Simulation summary

compound, symmetry, functional, result
2H-YCuO2, P6_3/mmc, TM, unit cell volume (8 atoms) 122.6 Å³
Al2 Ga1 N4 Sc1, I-4m2, HSE06, unit cell volume 150.3 Å³; number of formula units Z 2